Calculated properties

We ran SevenNet-0 (machine-learned potential) on a sheet of AlBCO [P3m1] (1 layer) (remark: doubtful: it includes the strain energy of another functional's geometry) and found that its formation energy is -1.12 eV atom⁻¹.
We ran r2SCAN+D4 on BiIrOS2 [Pnma, orthorhombic] and found that its formation energy is -0.69 eV atom⁻¹.
When ScPt2Al4 [P4/mmm] is calculated with DFT-PBE, the volume is 16.7 Å³/atom.
We ran DFT-PBEsol on LiRhSiO4 [P4122, tetragonal] and found that its calculated density is 5.01 g cm⁻³.